DFT results

Np1 Pb2 Rb3 Te6 (C2/m); r2SCAN+rVV10; Np 5f electron count per atom (filled states) 4.0; neptunium 5f band centre (filled states only, Fermi level at zero) -0.86 eV; Te 5s electron count per atom (filled states) 1.8; tellurium 5s band centre (filled states only, Fermi level at zero) -9.98 eV; Te 5p electron count per atom (filled states) 4.6; tellurium 5p band centre (filled states only, Fermi level at zero) -1.37 eV
MgLa2SnO6 (R-3), Zr substituting for La, 1 in 6; HSE06 (remark: doubtful: it includes the strain energy of another functional's geometry); substitution energy 2.4 eV